Simulation summary

* Mg6SnAl [P4/mmm], +1% biaxial strain in the (100) plane: SevenNet-0 (machine-learned potential) energy relative to the unstrained structure 0.695 meV/atom, mean biaxial stress (tension positive) 0.500 GPa
* Gd3Mg3PtGe2 [P-62m]: r2SCAN calculated band gap with SOC 0.00 eV
* 1T-SnSe2 [P-3m1], As on Se's site: r²SCAN+rVV10 with HSE06 band edges zero-phonon line energy E_ZPL for capture of a hole by the defect with charge -1 0.66 eV, lattice relaxation energy for hole capture by the -1 charge state 0.22 eV, mean phonon energy of the q → q + 1 hole-capture transition with q = -1 17 meV, lower bound on the Huang–Rhys factor S for hole capture in charge state -1 13.0, classical activation energy for non-radiative capture of a hole by the defect with charge -1 0.22 eV, emission maximum assuming radiative hole capture by a center of charge -1 0.44 eV
* MgP3O9 [Cc]: r²SCAN and HSE06 (remark: signs depend on the cell's orientation) e11 -0.34 C/m2, e12 -0.48 C/m2, e13 -0.11 C/m2, e15 0.11 C/m2, e24 0.03 C/m2, e26 0.05 C/m2